We ran r2SCAN+U on γ-Fe<sub>2</sub>WO<sub>6</sub> and found that its calculated smallest direct band-gap energy E<sub>g</sub>,dir is 2.04 eV.